First-principles data

SrTcO<sub>3</sub> in Pm-3m, cubic was studied in r²SCAN, where its elastic constant (C11) equals 359 GPa, its elastic constant (C12) equals 107 GPa and its elastic constant (C44) equals 79.7 GPa.

Within r²SCAN, Mn3Al4 in C2/m is found to have an elastic constant (C46) of -0.1 GPa.

La<sub>4</sub>NiIn in P2<sub>1</sub>/m, monoclinic was studied in r²SCAN, where its elastic constant (C46) equals 4.0 GPa.

Within r²SCAN, NbSnBi in Fddd is found to have an elastic constant (C44) of 62.2 GPa, an elastic constant (C55) of 73.3 GPa and an elastic constant (C66) of 60.4 GPa.

Within r²SCAN+rVV10, C<sub>13</sub>H<sub>9</sub>BF<sub>2</sub>N<sub>2</sub>S in Cc, monoclinic is found to have an elastic constant (C44) of 4.5 GPa, an elastic constant (C55) of 8.2 GPa, an elastic constant (C66) of 7.2 GPa, an elastic constant (C15) of 2.8 GPa, an elastic constant (C25) of 1.3 GPa and an elastic constant (C35) of 2.9 GPa.

Within r²SCAN, TiTa<sub>4</sub>Mo in C2/m, monoclinic is found to have an elastic constant (C11) of 290 GPa, an elastic constant (C12) of 156 GPa, an elastic constant (C13) of 148 GPa, an elastic constant (C22) of 296 GPa, an elastic constant (C23) of 141 GPa and an elastic constant (C33) of 271 GPa.

Within r²SCAN+rVV10, Co(CH<sub>4</sub>N<sub>2</sub>S)<sub>2</sub>(SCN)<sub>2</sub> in P-1, triclinic is found to have an elastic constant (C44) of 14.8 GPa, an elastic constant (C55) of 15.6 GPa, an elastic constant (C66) of 12.3 GPa, an elastic constant (C14) of -1.2 GPa, an elastic constant (C15) of 0.0 GPa and an elastic constant (C16) of -2.4 GPa.

MnW(PO<sub>4</sub>)<sub>2</sub> in P2<sub>1</sub>/m, monoclinic was studied in r²SCAN+U, where its elastic constant (C11) equals 80.8 GPa, its elastic constant (C12) equals 26.3 GPa, its elastic constant (C13) equals 37.4 GPa, its elastic constant (C22) equals 163 GPa, its elastic constant (C23) equals 16.9 GPa and its elastic constant (C33) equals 91.9 GPa.